Within HSE06, BiSnBS4 [P21] is found to have a high-frequency dielectric constant of 7.36, a refractive index of 2.71, a birefringence δ of 0.425, a below-gap reflectance of 0.213 and an αel of 26.4 Å³ per formula unit.
Ca3Ga3NbSi2O14 [No. 150] was studied in HSE06, where its high-frequency dielectric constant equals 3.21, its refractive index equals 1.79, its birefringence δ equals 0.074, its below-gap reflectance equals 0.080 and its αel equals 28.6 Å³ per formula unit.